Calculated properties

HSE06 gives N migration by the vacancy mechanism in SiC (P63mc) (4H, on C's site, paired with a vacancy of C, charge +2, unpaired electrons: 1) a migration barrier in the (0 0 1) plane of 4.35 eV and a highest transition-state energy among solute hops of 4.04 eV. r2SCAN on a learned potential's paths predicts that nitrogen diffusion via vacancies in ζ-Mn2N (Pbcn) (path: the easiest) has an activation energy for migration of 1.43 eV. r2SCAN gives nickel interstitial migration in tetragonal SrTiO3 (charge state +2) (remark: At the highest saddle the closed shell isn't the lowest electronic state; If the spin changes on the way, to 2 unpaired electrons, the barrier in r2SCAN could be as low as 1.77 eV; If the spin changes on the way, to 2 unpaired electrons, the barrier in HSE06 could be as low as 1.78 eV; this method missed its lab check) a migration energy E_m for 3D transport of 2.73 eV. RPA+ on r2SCAN's orbitals gives Co migration by the interstitial mechanism in WSe2 (bulk 2H, charge +1, unpaired electrons: 2) (remark: this method missed its lab check) a migration barrier in the (0 0 1) plane of 0.65 eV.